DFT results

compound & symmetry & case & theory & remark & result \\
\hline
CsLaCdTe$_3$ & Cmcm, orthorhombic & at T = 300 K & r²SCAN+rVV10 & - & lattice thermal conductivity κ$_L$ in the a direction 1.3 W/(m·K); lattice thermal conductivity along [010] 0.38 W/(m·K); κ$_L$ along c 0.84 W/(m·K) \\
YbIn$_2$ & P6$_3$/mmc, hexagonal & - & r²SCAN+rVV10 & - & modulus of elasticity in shear 35 GPa; E 86 GPa \\
YSbSe3 & R-3 & - & r²SCAN + SOC & - & valence-band spin splitting 0.00 meV; spin-splitting coefficient α$_{VB}$ 0.00 eV Å; SOC-induced conduction-band spin splitting 0.00 meV; spin-splitting strength α in the conduction band 0.00 eV Å \\
C$_{16}$H$_{10}$O$_2$S & P-1, triclinic & - & r²SCAN+rVV10 & - & band-gap shift per unit pressure -69.2 meV/GPa; calculated band gap volume deformation potential 0.91 eV; calculated volume deformation potential of the minimum direct band gap 0.93 eV; bulk modulus of elasticity 13.1 GPa \\
Fe3Al8 & C2/c & - & r2SCAN & - & average formation energy E$_f$ for a vacancy set 1.30 eV \\
SrPb$_2$NpO$_8$ & Cmmm, orthorhombic & - & r2SCAN & - & formation energy relative to the convex hull 110 meV per atom; crystal binding energy relative to isolated atoms 4.89 eV/atom; mass density 7.85 g cm⁻³; spin-orbit-corrected formation energy per atom -1.989 eV/atom \\
Sn4Se3S2 & C2/m & - & r²SCAN+rVV10 & metallic, and in good metals electrons carry most of the heat & Pugh ratio (K/G) 2.93; longitudinal acoustic velocity 3.30 km/s; transverse speed of sound 1.60 km/s; average sound velocity 1.80 km/s; Debye temperature θ$_D$ 180 K; amorphous limit of the lattice thermal conductivity 0.41 W/(m·K) \\
Hg4CdTe5 & P3m1 & - & r²SCAN+rVV10 & - & NN Cd–Te separation 2.82 Å; NN Hg–Te separation 2.82 Å \\
Sr$_2$ZrF$_8$ & I-42m, tetragonal & - & r2SCAN & - & formation energy relative to the convex hull 62 meV per atom; crystal binding energy relative to isolated atoms 5.62 eV/atom; mass density 4.05 g cm⁻³ \\
SrPd$_2$Si & Cmcm, orthorhombic & - & r2SCAN & elastically unstable & single-crystal elastic constant C44 12.4 GPa; single-crystal elastic constant C55 41.7 GPa; single-crystal elastic constant C66 -0.9 GPa \\
In$_{0.4375}$Ga$_{0.5625}$As$_{0.0625}$P$_{0.9375}$–GaAsP (18.75% P) heterointerface (substrate: GaP$_{0.9375}$Sb$_{0.0625}$(001)) & - & - & HSE06 + SOC & - & barrier height for electrons going from In$_{0.4375}$Ga$_{0.5625}$As$_{0.0625}$P$_{0.9375}$ to GaAs$_{0.8125}$P$_{0.1875}$ 0.089 eV; barrier height for holes going from In$_{0.4375}$Ga$_{0.5625}$As$_{0.0625}$P$_{0.9375}$ to GaAs$_{0.8125}$P$_{0.1875}$ -0.342 eV; calculated band gap of In$_{0.4375}$Ga$_{0.5625}$As$_{0.0625}$P$_{0.9375}$ 1.926 eV; calculated band gap of GaAs$_{0.8125}$P$_{0.1875}$ 1.673 eV \\
LuGaO$_3$ & P6$_3$cm, hexagonal & - & r2SCAN & signs depend on the cell's orientation & piezoelectric charge coefficient d15 0.7 pC/N; piezoelectric charge coefficient d31 0.2 pC/N; piezoelectric charge coefficient d33 -0.5 pC/N \\
Ag$_3$CuBr$_6$ & P2$_1$/c, monoclinic & - & r²SCAN+rVV10 & - & saturation magnetization 0.044 T; spin polarisation P(E$_F$) 11 % \\
CaBi2RuO8 & P2/m & - & r2SCAN & - & d ln M/d ln V 1.09; bulk modulus of elasticity 131 GPa \\
CoPt$_4$ & I4/mmm, tetragonal & - & r2SCAN & - & magnetization M 0.67 μB/atom \\
Al$_3$Ga$_2$P$_3$Se$_3$ & Pmm2, orthorhombic & - & HSEsol & - & incompressibility 61 GPa \\
CoTiWO$_6$ & P-31c, trigonal & - & r²SCAN+U shifted to the HSE06 gap & - & direct absorption onset at α = 1 μm⁻¹ 3.67 eV; calculated optical absorption onset relative to E$_g$ 0.07 eV; direct absorption onset at α = 10 μm⁻¹ 3.84 eV; direct absorption coefficient at 589 nm 0.00 per μm; ideal PCE at 0.5 μm absorber thickness (direct transitions only) 0.7 % \\
largely disordered TiZr gate on a-HfO$_2$, with 7 O/nm² at the interface & - & - & r²SCAN with HSE06 band edges & a learned potential made the glass; doubtful & hole Schottky barrier 4.492 eV \\
AgAu$_3$Al & P2$_1$/c, monoclinic & - & r2SCAN & - & ρλ along the worst axis 18.4 ×10⁻¹⁶ Ω m² \\
LaBS3 & C2/m & - & r²SCAN+D3(BJ)-ATM+SOC & - & formation energy per atom -1.55 eV/atom \\
Ag$_2$PSe$_3$ & P2$_1$2$_1$2$_1$, orthorhombic & interstitial H, at the chemical potential limit most favorable to the defect & r²SCAN with HSE06 band edges & further charges may be stable & energy of formation for net charge +1 with the electron chemical potential at the VBM 0.76 eV; energy of formation for net charge -1 with the electron chemical potential at the VBM 2.44 eV \\
TiGe$_2$ (010) on ZrB$_{12}$ (111) & - & - & r²SCAN+rVV10 & - & ideal work of separation (W$_{sep}$) 3.60 J/m²; shortest interatomic distance across the interface 2.17 Å; V$_{CPD}$ -1.46 eV \\
FePd8Pt2 & C2/m & - & r2SCAN & - & total DOS at the Fermi energy calculated with SOC 0.99 per eV per atom \\
AgCo$_2$Br$_6$ & C2/c, monoclinic & - & r²SCAN+U+rVV10 & - & magnetization M 0.00 μB/atom \\